formula; system; method; minimum effective mass of holes over all directions at the HSE06 level [m_e]; HSE06 hole effective mass along the heaviest direction [m_e]; assured DOS mass m_d* for holes from HSE06 [m_e]; valence band complexity factor N_v*K* from HSE06; assured hole Fermi surface complexity factor (HSE06); smallest HSE06-calculated vertical energy distance from the hole band to the next band near the VB edge [eV]
rock-salt PbTe; carriers: holes; hybrid DFT (HSE06); 0.06; 0.06; 0.19; 5.5; 5.5; 0.84